Calculated properties

| compound | symmetry | method | cell volume V (Z = 2) [Å³] |
|---|---|---|---|
| wurtzite CdSe | P63mc | DFT-r2SCAN | 115.5 |